compound & space group & functional & unit cell volume (Z = 4) [Å³] \\
\hline
BiSb$_3$Te$_6$ & C2/m & PET-OMat-S+D3(BJ) (machine-learned potential) & 1299 \\